Calculated properties

orthorhombic LuTeAt in Pmmn, orthorhombic
functional: r²SCAN+rVV10 shifted to the HSE06 gap
refractive index in the long-wavelength limit: 2.57
electronic dielectric constant: 6.63
589 nm refractive index: 2.85
optical birefringence (λ → ∞): 0.175
birefringence at a wavelength of 589 nm: 0.324
direct absorption onset at α = 1 μm⁻¹: 2.84 eV

La2Zr2O7 in C2/m, Mn on Zr's site
functional: r²SCAN with HSE06 band edges
charge-state transition level (+2/+1) referenced to the VBM: 0.79 eV
charge-state transition level (+2/+1) under the CBM: 4.85 eV
charge-state transition level (+1/0) referenced to the VBM: 2.59 eV
charge-state transition level (+1/0) under the CBM: 3.05 eV

orthorhombic AlBNP in Pmc2_1, orthorhombic
functional: PBE0
calculated energy gap: 2.34 eV

monoclinic InLa6Sb2Te3 in C2/m, monoclinic
functional: r²SCAN+rVV10
shear modulus G: 28.7 GPa
Young's modulus: 73.4 GPa
Poisson ratio: 0.28
theoretical density: 6.31 g/cm^3
K: 55.3 GPa
universal anisotropy index (5G_V/GR + KV/KR − 6): 2.6

orthorhombic SnAg2EuSe4 in I222, orthorhombic
functional: DFT-HSE06
calculated energy gap: 0.51 eV

tetragonal Rh2TeO6 in P4_2/mnm, tetragonal
functional: DFT-HSE06
largest principal value of the lattice thermal conductivity tensor at 300 K (HSE06, phonon BTE): 44.18 W/mK

cubic TaAg3S4 in P-43m, cubic, S 2p3/2 core level
functional: DFT-HSE06
BE relative to the VBM: 160.90 eV

monoclinic Pd8MnMg2 in C2/m, monoclinic
functional: DFT-r2SCAN
elastic constant C11: 227 GPa
elastic constant C12: 121 GPa
elastic constant C13: 82.7 GPa
elastic constant C22: 186 GPa
elastic constant C23: 125 GPa
elastic constant C33: 223 GPa

Rb3LaO3 in Imma
functional: DFT-r2SCAN
principal EFG component Vzz at the La site: 26.5 ×10²¹ V/m²
EFG asymmetry (La): 0.73
La quadrupolar coupling constant CQ (absolute value): 132 MHz
highest NQR transition frequency for La: 26.7 MHz

monoclinic FrAsCl6 in C2/c, monoclinic
functional: r²SCAN+rVV10
Bader partial charge averaged over Fr sites: 0.90 e
Bader partial charge averaged over As sites: 1.86 e
Bader partial charge averaged over Cl sites: -0.46 e

orthorhombic ZnBa2O3 in Immm, orthorhombic, uniaxial strain ε = +2% along [100]
functional: GW (G0W0@HSE06)
calculated energy gap: 2.25 eV

Ti3P-type Ta3Si, (001) surface, top layer Ta, then Ta and TaSi
functional: DFT-r2SCAN
surface relaxation Δz of the outer Ta atoms (relative to the slab center, outward positive): -0.07 Å

rhombohedral CuPrO2 in R-3m, rhombohedral
functional: DFT-r2SCAN
remark: 4f levels left out
hydrostatic pressure coefficient of the energy gap: 4.1 meV/GPa
calculated ∂Eg/∂(ln V): -0.46 eV
calculated hydrostatic deformation potential of the lowest direct gap (dE/d ln V): -0.32 eV
K: 112 GPa

orthorhombic GeClI in Pnma, orthorhombic
functional: evGW0@PBEsol
calculated lowest direct bandgap: 3.682 eV

quartz-type germanium dioxide, nearest-neighbor Hf_Ge–H_i pair
functional: DFT-HSE06
remark: the host may rearrange around Hf_Ge–H_i(-1)
metastable charge-state transition level (0/-1) referenced to the VBM: 3.88 eV
metastable charge-state transition level (0/-1) under the CBM: 1.59 eV

Fe7Pd9 in I4/mmm
functional: MEAM (force field)
remark: not the ground state; doubtful: it relaxed to a cell whose proportions differ from the given one's by over 8%
cell volume per atom: 13.8 Å³/atom